DFT results

compound, space group, method, remark, result
Hg2CdMgSe4, Pmm2, DFT (PBEsol), -, volume of the unit cell 226.5 Å³; number of formula units Z 1
AlPSe, P2_1/m, MACE-MPA-0+D3(BJ) (machine-learned potential), -, volume of the unit cell 141.7 Å³; number of atoms in the cell 6; volume per atom 23.61 Å³
Rh3ScB2, P6/mmm, DFT (LDA), -, volume of the unit cell 72.88 Å³; number of formula units Z 1
NiIr, I4_1/amd, SevenNet-0 (machine-learned potential), -, volume of the unit cell (Z = 4) 101.5 Å³
Co8LiO16, P1, r2SCAN+U, -, volume of the unit cell (25 atoms) 259.5 Å³; volume per atom 10.38 Å³
IrCo3, Imm2, MACE-MPA-0 (machine-learned potential), -, volume of the unit cell 95.75 Å³; number of formula units Z 2; volume per atom 11.97 Å³
Pt3Rh, Pmmm, DFT (PBEsol), -, volume of the unit cell 58.60 Å³; number of formula units Z 1
TaHf2Cs2F15, P4/m, DFT (r2SCAN), -, volume of the unit cell 486.8 Å³; number of atoms in the cell 20; volume per atom 24.34 Å³
La5SbS4, Immm, r2SCAN+rVV10, -, volume of the unit cell (20 atoms) 543.4 Å³
LuBF6, Pca2_1, DFT (r2SCAN), -, volume of the unit cell 414.7 Å³; number of formula units Z 4
CsOsNO3, Pnma, DFT (PBEsol), -, volume of the unit cell 487.6 Å³; number of atoms in the cell 24
sodalite-type Al6Sr4O12S, -, DFT (r2SCAN), -, volume of the unit cell 797.6 Å³; number of atoms in the cell 46
TaK3S4, R3m, r2SCAN+rVV10, -, "volume of the unit cell (hexagonal axes, Z = 3) 670.1 Å³"
Zn2Sr2NaN3, I4/mmm, DFT (r2SCAN), -, volume of the unit cell (Z = 2) 257.0 Å³; volume per atom 16.06 Å³
Na3CaYS4, P-43m, DFT (PBEsol), -, volume of the unit cell (9 atoms) 240.3 Å³
fcc Ti, -, DFT (LDA), -, volume of the unit cell (4 atoms) 64.20 Å³; volume per atom 16.05 Å³
BiCoSb, Pmn2_1, DFT (r2SCAN), -, volume of the unit cell (Z = 2) 128.8 Å³
AlRhRuNb, I-4m2, DFT (r2SCAN), -, volume of the unit cell (Z = 2) 117.9 Å³; volume per atom 14.73 Å³
AlCu2Ta, P6_3/mmc, SOGGA, -, volume of the unit cell 110.8 Å³; number of atoms in the cell 8; volume per atom 13.85 Å³
Sn3GeO8, Immm, DFT (PBE), -, volume of the unit cell 285.6 Å³; number of formula units Z 2
BaCoS2O8, C2/m, PET-OMat-S (machine-learned potential), -, volume of the unit cell 351.6 Å³; number of formula units Z 2
CdLaZn4, P4/mmm, PET-OMAD-S (machine-learned potential), -, volume of the unit cell 110.0 Å³; number of atoms in the cell 6
hexagonal ZrO, -, DFT (PBEsol), -, volume of the unit cell (6 atoms) 75.64 Å³
Mn2YSi2, Fmmm, hybrid DFT (HSE06), doubtful, volume of the unit cell 357.5 Å³; number of atoms in the cell 20
SnInAu, P6_3mc, SCAN+rVV10, -, volume of the unit cell (Z = 2) 141.2 Å³
CaHf2Ir2, Fmmm, DFT (PBEsol), -, volume of the unit cell (20 atoms) 429.3 Å³
MgZn4S4Te, R3m, r2SCAN+rVV10, -, "volume of the unit cell (hexagonal axes, 30 atoms) 649.1 Å³"
CsCl-type MgRh, -, DFT (PBE), -, volume of the unit cell (Z = 1) 30.39 Å³; volume per atom 15.20 Å³
CuLaSiTe4, P4/nbm, HSE06+D3, -, volume of the unit cell 396.9 Å³; number of formula units Z 2; volume per atom 28.35 Å³
ZnPt3Hf3Sb2, Imm2, hybrid DFT (HSE06), -, volume of the unit cell (Z = 2) 372.4 Å³
Sn2Zn2Ir12Sc4Cs, P4/mmm, DFT (r2SCAN), -, volume of the unit cell 380.3 Å³; number of formula units Z 1
BeSiBiSb, Cc, SCAN+rVV10, -, volume of the unit cell 407.4 Å³; number of formula units Z 4; volume per atom 25.47 Å³